Computed values

With r²SCAN+rVV10, we obtain for the TaNi2(001)/rhombohedral BaTiO3(11-20) interface (remark: this method failed a lab check: work of separation) a work of separation of 1.57 J/m².
Calculations on the Ti2O(0001)/ZrSiSe(001) interface with r²SCAN+rVV10 yield a work of separation of 2.82 J/m², a shortest distance across of 2.50 Å and a contact potential of -0.264 eV.
With r²SCAN+rVV10, we obtain for the Au(111)/Pd-terminated PdCoO2(0001) (delafossite structure) interface a work of separation of 3.35 J/m², a contact angle of 0 degrees and a spacing of 2.40 Å.
Calculations on the Pb(111)/Ti-terminated Ti2SnC(0001) (211 MAX structure) interface with r²SCAN+rVV10 yield a work of separation of 2.75 J/m², a work of adhesion (at most twice the metal's surface energy) of 0.93 J/m², a contact angle of 0 degrees and a spacing of 2.43 Å.
Calculations on the TaP(101)/Cu(111) interface, coincidence cell 4 with r²SCAN+rVV10 yield a work of separation of 3.06 J/m², a shortest distance across of 2.17 Å and a contact potential of -0.278 eV.
With r²SCAN+rVV10, we obtain for the Ag(111)/La2Hf2O7(110) interface (remark: this method failed a lab check: work of separation) a work of separation of 0.560 J/m².
Calculations on the ferroelectric orthorhombic ZrO2(100)/La2SiO5(100) interface with r²SCAN+rVV10 yield a work of separation of 1.51 J/m², a shortest distance across of 2.05 Å and an interface dipole of 1.58 eV.
With r²SCAN+rVV10, we obtain for the YZn(111)/TiGe2(010) interface a work of separation of 2.81 J/m², a shortest distance across of 2.84 Å and a contact potential of -2.09 eV.
Calculations on Cmcm Y3Ge4(001) on Fm-3m GeTe(100) with r²SCAN+rVV10 (remark: this method failed a lab check: work of separation) yield a work of separation of 1.23 J/m².
Calculations on F-43m LiZnN(110) on Fm-3m Rb2PbCl6(110) with r²SCAN+rVV10 yield a work of separation of 1.15 J/m² and a shortest distance across of 2.28 Å.
With r²SCAN+rVV10, we obtain for the SiGe(110)/CuGaSe2(110) interface a work of separation of 1.83 J/m² and a shortest distance across of 2.31 Å.
With r²SCAN+rVV10, we obtain for the hexagonal La(0001)/WS2(0001) interface (remark: this method failed a lab check: work of separation) a work of separation of 1.20 J/m².
Calculations on the SnS(100)/In6S7(101) interface, coincidence cell 3 with r²SCAN+rVV10 yield a work of separation of 0.318 J/m², a shortest distance across of 3.10 Å and an interface dipole of -0.387 eV.
With r²SCAN+rVV10, we obtain for the RhTe(10-10)/Zr3Si(110) interface a work of separation of 3.41 J/m², a shortest distance across of 2.55 Å and a contact potential of 0.982 eV.
Calculations on the Ni(111)/TlInS2(0001) interface with r²SCAN+rVV10 (remark: this method failed a lab check: work of separation) yield a work of separation of 0.83 J/m².
With r²SCAN+rVV10, we obtain for Pm-3m LaPd3(111) on P63/mmc BN(0001) (remark: this method failed a lab check: work of separation) a work of separation of 0.51 J/m².
Calculations on the TiTc(100)/cubic GeTe(100) interface with r²SCAN+rVV10 (remark: this method failed a lab check: work of separation) yield a work of separation of 3.38 J/m².
With r²SCAN+rVV10, we obtain for the CuInTe2(110)/PbO(100) interface a work of separation of 0.24 J/m², a shortest distance across of 3.80 Å and an interface dipole of 0.10 eV.
Calculations on the WSi2(110)/Si3Ge(110) [diamond structure (100)] interface with r²SCAN+rVV10 (remark: this method failed a lab check: work of separation) yield a work of separation of 2.66 J/m².
With r²SCAN+rVV10, we obtain for the Cu2HgSiTe4(001)/AlAs(100) interface a work of separation of 0.48 J/m², a shortest distance across of 2.38 Å and an interface dipole of -0.51 eV.
Calculations on the PbS(111)/BiI3(0001) interface with r²SCAN+rVV10 yield a work of separation of 0.22 J/m² and a shortest distance across of 3.64 Å.
With r²SCAN+rVV10, we obtain for the ThSe(100)/Ta3B2(110) interface a work of separation of 3.09 J/m², a shortest distance across of 2.43 Å and a contact potential of -2.39 eV.
Calculations on the In(101)/KCl(110) (rock salt structure) interface with r²SCAN+rVV10 (remark: this method failed a lab check: a work of adhesion's change between two substrates) yield a work of separation of 0.310 J/m², a work of adhesion (at most twice the metal's surface energy) of 0.311 J/m² and a contact angle of 113 degrees.
Calculations on the Sn(101)/PtTe(0001) interface with r²SCAN+rVV10 yield a work of separation of 0.670 J/m², a shortest distance across of 3.03 Å and a contact potential of -0.634 eV.
With r²SCAN+rVV10, we obtain for the Ni3Si(111)/MoSe2(0001) interface (remark: this method failed a lab check: work of separation) a work of separation of 1.06 J/m².